First-principles data

Formula  Symmetry  Theory  Result
Mg2Al  No. 194  PBEsol  unit-cell volume 121.1 Å³; number of formula units Z 2
Rb(H2SeO3)(HSeO3)  P212121  r²SCAN+D3  unit-cell volume (Z = 4) 643.2 Å³; volume per atom 13.40 Å³